DFT results

With HSE06 with charge correction, and PBE+U band edges corrected to HSE06, we obtain for the C point defect in the Ga30In6N36 host a trap energy measured from the top of the valence band of 1.048 eV and an optical emission energy E_em of 1.21 eV.

Calculations on a 30 nm layer of Ga26In10N36:Ba with VASP (PBE+U) yield a trap energy measured from the top of the valence band of 1.030 eV, a nonradiative electron capture barrier of 0.324 eV and a log10 of the Shockley–Read–Hall lifetime of -5.82 s.